DFT results

According to DFT-r2SCAN, hexagonal Cr6MgP4 (P-6m2) has a V_zz(Mg) of 0.23 ×10²¹ V/m², a quadrupole asymmetry parameter for magnesium of 0.00, an unsigned quadrupole coupling constant (QCC) of Mg of 1.10 MHz and a frequency of the uppermost Mg NQR line of 0.331 MHz.
According to MS2, tetragonal NiCdOS (P4/nmm) has a N(E) within ~0.2 eV of E_F of 0.448 states/eV per atom.
According to HSE06+SOC, orthorhombic InAsSe (Pnma) has an intrinsic b-axis thermopower at 600 K of -763 μV K⁻¹, an intrinsic b-axis thermopower at 900 K of -516 μV K⁻¹ and an intrinsic c-axis thermopower at 900 K of -272 μV K⁻¹.
At the r2SCAN+U level, monoclinic Co2As2O7 (Cm) shows a gravimetric heat capacity at constant volume (298 K) of 0.533 J/(g K).
According to DFT-HSE06, orthorhombic UIBr2 (Cmcm) has a calculated E_gap of 1.66 eV.
According to r2SCAN+SOC, valence-band holes in trigonal AlInCaF6 (P312) has a thermopower S with 1e+18 carriers/cm³ at room temperature of 645 μV K⁻¹, a thermopower S with 1e+19 carriers/cm³ at room temperature of 448 μV K⁻¹, a thermopower S with 1e+20 carriers/cm³ at room temperature of 257 μV K⁻¹ and a thermopower S with 1e+21 carriers/cm³ at room temperature of 111 μV K⁻¹.
At the r2SCAN+U level, inverse spinel Ga2NiO4 (P4122) shows a ΔE_hull of 0.0 meV/atom and a crystal density of 6.16 g/cc.
At the r2SCAN+rVV10 level, W(110)/monolayer PtS2 (remark: the sheet didn't stay whole) shows an unrelaxed work of adhesion of 2.524 J/m², an interlayer distance of 2.14 angstrom, a contact work function of 4.905 eV and a VL shift on addition of the two-dimensional layer of 0.482 eV.
According to r2SCAN+U, MgIn2VO6 (P1) (at 600 K) has a lattice thermal conductivity κ_L of an individual 100 nm crystallite along the a axis of 2.9 W/(m·K), a κ_L ∥ b (within one 100 nm grain) of 2.8 W/(m·K) and a κ_L ∥ c (within one 100 nm grain) of 2.8 W/(m·K).
According to r2SCAN+rVV10, Ti(0001) deposited on Sc2O2S(0001) has a shortest film–substrate distance of 1.94 angstrom and a dipole potential step across the interface of 1.27 eV.
According to DFT-r2SCAN, La2PdSn3 (Cm) has a bare intraband plasma frequency ħω_p of 1.93 eV, a lowest unscreened intraband plasma energy over electric-field directions of 1.75 eV, an energy of the lowest plasmon mode of 12.74 eV, a LSPR quality factor −ε′/ε″ (λ = 633 nm) of 0.09, a solar absorptance of an opaque sample of 43 % and a visible light transmittance of a 10 nm film of 25 %.
At the DFT-HSE06 level, monoclinic Mn3CuCl8 (C2/m) shows a magnitude of the largest Mn magnetic moment within atomic spheres of 4.49 μB, a magnitude of the largest Cu magnetic moment within atomic spheres of 0.70 μB and a magnitude of the largest Cl magnetic moment within atomic spheres of 0.12 μB.